First-principles data

[DFT-PBEsol] Eu₄Se₃S (#221): volume of the conventional unit cell = 205.8 Å³, number of formula units Z = 1
[DFT-PBEsol] GaAsP₂Se₆ (#4): volume of the conventional unit cell (20 atoms) = 474.7 Å³
[PW91] Ag (Fm-3m): volume of the conventional unit cell = 71.33 Å³, number of atoms in the cell = 4
[optPBE-vdW] Ru₅Ge (#164): volume of the conventional unit cell (6 atoms) = 85.98 Å³
[DFT-PBEsol] TaAlRu₃ (#63): volume of the conventional unit cell (20 atoms) = 285.4 Å³, volume per atom = 14.27 Å³
[r2SCAN+rVV10] BeInI₃ (#51): volume of the conventional unit cell (Z = 2) = 344.1 Å³
[DFT-PBEsol] Ni₃Pt₄In (#47): volume of the conventional unit cell = 111.3 Å³, number of atoms in the cell = 8
[PET-OMAD-S+D3(BJ) (machine-learned potential)] In₄Sb₂Se₉ (#8): volume of the conventional unit cell (30 atoms) = 715.9 Å³
[DFT-r2SCAN] BaOs₂O₆ (#12): volume of the conventional unit cell = 264.6 Å³, number of formula units Z = 2
[DFT-PBEsol] Hf4TaNbC6 (C2/m): volume of the conventional unit cell = 282.4 Å³, number of atoms in the cell = 24
[r2SCAN+U] Ba₂VO₄ (#139): volume of the conventional unit cell = 212.7 Å³, number of atoms in the cell = 14, volume per atom = 15.19 Å³
[DFT-PBEsol] CuAlCl4 (C2) (remark: doubtful: it relaxed to a cell whose proportions differ from the given one's by over 8%): volume of the conventional unit cell (12 atoms) = 292.5 Å³